r²SCAN+rVV10 predicts that Cs2NaBi (space group P63/mmc) (at 300 K) has an a-axis lattice thermal conductivity of 0.66 W/(m·K), a b-axis lattice thermal conductivity of 0.66 W/(m·K) and a phonon thermal conductivity parallel to c of 0.63 W/(m·K).

r²SCAN + SOC predicts that BaAsO$_{3}$ (space group #1) has a bandgap (r2SCAN, SOC included) of 4.03 eV.